{"formula": "Cs2MgFe(CN)6", "sg": "Fm-3m", "xc": "DFT (r2SCAN)", "entropy of lattice vibrations at 50 K [J/(mol K)]": 67, "entropy of lattice vibrations at 100 K [J/(mol K)]": 147, "entropy of lattice vibrations at 200 K [J/(mol K)]": 277, "entropy of lattice vibrations at 298 K [J/(mol K)]": 381, "entropy of lattice vibrations at 600 K [J/(mol K)]": 598, "entropy of lattice vibrations at 1000 K [J/(mol K)]": 779}
{"formula": "cubic CuZnCr4Se8", "sg": "No. 216", "xc": "DFT (r2SCAN)", "entropy of lattice vibrations at 50 K [J/(mol K)]": 41, "entropy of lattice vibrations at 100 K [J/(mol K)]": 146, "entropy of lattice vibrations at 200 K [J/(mol K)]": 329, "entropy of lattice vibrations at 298 K [J/(mol K)]": 456, "entropy of lattice vibrations at 600 K [J/(mol K)]": 692, "entropy of lattice vibrations at 1000 K [J/(mol K)]": 868}
{"formula": "CaYMo2O8", "sg": "I-4", "xc": "r2SCAN+U", "entropy of lattice vibrations at 50 K [J/(mol K)]": 17, "entropy of lattice vibrations at 100 K [J/(mol K)]": 62, "entropy of lattice vibrations at 200 K [J/(mol K)]": 162, "entropy of lattice vibrations at 298 K [J/(mol K)]": 244, "entropy of lattice vibrations at 600 K [J/(mol K)]": 421, "entropy of lattice vibrations at 1000 K [J/(mol K)]": 566}
{"formula": "o-SiP", "xc": "r2SCAN+rVV10", "entropy of lattice vibrations at 50 K [J/(mol K)]": 2.4, "entropy of lattice vibrations at 100 K [J/(mol K)]": 9.4, "entropy of lattice vibrations at 200 K [J/(mol K)]": 26.0, "entropy of lattice vibrations at 298 K [J/(mol K)]": 40.4, "entropy of lattice vibrations at 600 K [J/(mol K)]": 71.2, "entropy of lattice vibrations at 1000 K [J/(mol K)]": 95.8, "experimental value": "standard entropy 32.7 J/(mol K) (298 K)"}
{"formula": "rhombohedral Co3Sb4O6F6", "sg": "No. 146", "xc": "r2SCAN+U", "entropy of lattice vibrations at 50 K [J/(mol K)]": 49, "entropy of lattice vibrations at 100 K [J/(mol K)]": 154, "entropy of lattice vibrations at 200 K [J/(mol K)]": 346, "entropy of lattice vibrations at 298 K [J/(mol K)]": 494, "entropy of lattice vibrations at 600 K [J/(mol K)]": 794, "entropy of lattice vibrations at 1000 K [J/(mol K)]": 1028}
{"formula": "cubic Hf6Ni16Si7", "sg": "No. 225", "xc": "DFT (r2SCAN)", "entropy of lattice vibrations at 50 K [J/(mol K)]": 44, "entropy of lattice vibrations at 100 K [J/(mol K)]": 203, "entropy of lattice vibrations at 200 K [J/(mol K)]": 531, "entropy of lattice vibrations at 298 K [J/(mol K)]": 777, "entropy of lattice vibrations at 600 K [J/(mol K)]": 1256, "entropy of lattice vibrations at 1000 K [J/(mol K)]": 1618}
{"formula": "cubic SrCu3Sn4O12", "sg": "No. 204", "xc": "DFT (r2SCAN)", "entropy of lattice vibrations at 50 K [J/(mol K)]": 18, "entropy of lattice vibrations at 100 K [J/(mol K)]": 84, "entropy of lattice vibrations at 200 K [J/(mol K)]": 244, "entropy of lattice vibrations at 298 K [J/(mol K)]": 384, "entropy of lattice vibrations at 600 K [J/(mol K)]": 686, "entropy of lattice vibrations at 1000 K [J/(mol K)]": 928}
{"formula": "tetragonal ZrCo2Si2", "sg": "No. 139", "xc": "DFT (r2SCAN)", "entropy of lattice vibrations at 50 K [J/(mol K)]": 4.0, "entropy of lattice vibrations at 100 K [J/(mol K)]": 24.0, "entropy of lattice vibrations at 200 K [J/(mol K)]": 71.0, "entropy of lattice vibrations at 298 K [J/(mol K)]": 110.0, "entropy of lattice vibrations at 600 K [J/(mol K)]": 189.0, "entropy of lattice vibrations at 1000 K [J/(mol K)]": 251.0}